DFT results

formula, space group, system, functional, remark, result
intermetallic La₃Cu₂Zn₇ (100), C2/m, film 13.2 angstroms in thickness, HSE, doubtful: it includes the strain energy of another functional's geometry, γ_surf 0.90 J/m^2
CaCoTeO6, Cc, -, r2SCAN+U, -, electron effective mass m* 30.00 m0